According to r²SCAN+rVV10, Hg4TeSeS2 (space group I-42m) has an elongation of the equilibrium crystal shape of 1, a Wulff shape flatness of 1.24, a relative area of the most exposed facet family in the Wulff construction of 41 %, a surface energy weighted by Wulff facet area fractions of 0.29 J m⁻², a 5 nm particle formation energy of -0.113 eV/atom and an ECS sphericity of 0.94.

At the r2SCAN meta-GGA level, the (100) surface of Ca2Pt2Ga3Sn (space group Cm) (terminated by Ca over Sn) shows an E_vac − E_F of 2.94 eV.

According to r²SCAN with HSE06 band edges, Ti3SiC2/CdZnTe2(001) (remark: this method failed a lab check: a barrier's change between two contacts on one III–V crystal; this method failed a lab check: a barrier's change between two nitrides or other such compounds on Si or Ge) has an E_c − E_F at the interface of 0.467 eV and an E_F − E_v at the interface of 1.01 eV.

At the r2SCAN meta-GGA level, Nb5Ga (space group P2/m) (+1.5% strain applied along the [100] axis) shows a distance from Nb to its farthest first-shell neighbor of 3.424 Å.